## alpha-Tb2S3
hybrid DFT (HSE06) results
remark: 4f moments left out
total spin moment per formula unit: 0.00 μB

## MnO (manganese oxide) (Cmcm)
r2SCAN+U results
magnetic moment per formula unit: 0.00 μB

## ZnIn2S4 (zinc indium sulfide) (I-42d)
DFT (PBE) results
total spin moment: 0.00 μB per formula unit

## Lu4YON4 (I4/m)
DFT (PBE) results
total spin moment: 0.00 μB per formula unit

## MnPt5As (manganese platinum arsenide) (P4/mmm)
DFT (PBEsol) results
net magnetic moment: 4.50 μB per formula unit

## Ta2CAs (P6_3/mmc)
DFT (PBEsol) results
magnetic moment: 0.00 μB/formula unit

## AcIrH3 (actinium iridium hydride) (Pm-3m)
DFT (r2SCAN) results
net moment per formula unit: 0.00 μB

## MgCdTe2 (P3m1)
r2SCAN+rVV10 results
magnetic moment per formula unit: 0.00 μB

## TiVO4 (titanium vanadium oxide) (Pmc2_1)
DFT (PBEsol) results
remark: other calculations of this phase find no net moment
total magnetic moment: 0.98 μB/formula unit

## L12 TiNi3 (Pm-3m)
DFT (r2SCAN) results
magnetic moment: 0.00 μB/formula unit

## KW2O6 (potassium tungsten oxide) (Fm-3m)
DFT (PBEsol) results
total spin moment: 0.00 μB per formula unit

## Fe3Co2NiGe3 (Amm2)
DFT (r2SCAN) results
remark: another spin order may be lower
net moment: 9.26 μB/formula unit

## MnZrO3 (R3c)
DFT (r2SCAN) results
net magnetic moment: 0.00 μB/formula unit

## VCrS4 (vanadium chromium sulfide) (P-6m2)
rVV10 results
total magnetic moment: 0.83 μB per formula unit

## K2Cu2TiS4 (P42/mcm)
DFT (r2SCAN) results
total magnetic moment: 0.00 μB per formula unit

## Y10Sn3Te3 (yttrium tin telluride) (P-62m)
DFT (r2SCAN) results
net magnetic moment: 3.09 μB/formula unit

## BaCoP (barium cobalt phosphide) (P4/nmm)
r2SCAN+rVV10 results
total spin moment: 0.00 μB per formula unit

## La4Fe2Zn2BC (I4/mmm)
DFT (r2SCAN) results
remark: another spin order may be lower
net moment: 3.61 μB/formula unit

## V-Ga compound VGa (P4/mmm)
DFT (r2SCAN) results
total magnetization per formula unit: 0.00 μB

## SrAg6Sn2 (P4/mmm)
DFT (r2SCAN) results
total spin moment: 0.00 μB/formula unit

## Rb2TlFeF6 (rubidium thallium iron fluoride) (P2_1/c)
r2SCAN+U results
magnetic moment per formula unit: 0.00 μB

## Ba2LuFeO6 (barium lutetium iron oxide) (Fm-3m)
r2SCAN+U results
total magnetic moment per formula unit: 0.00 μB

## Ca12Fe8Zr8SnSi3O48 (I-4)
r2SCAN+U results
magnetic moment: 0.00 μB/formula unit

## Hg2Cd2ZnTe5 (mercury cadmium zinc telluride) (I-4m2)
r2SCAN+rVV10 results
magnetic moment: 0.00 μB per formula unit